PBEsol run on SiGe (space group Pmmn), Al substituting for Si, 1 in 16 finished: substitution energy = 0.51 eV
MS1 run on Cd₃SSeTe (space group Cc), substitutional Bi impurity at the Te site, 1 in every 6 substituted (remark: doubtful: it includes the strain energy of another functional's geometry) finished: substitution energy = 2.02 eV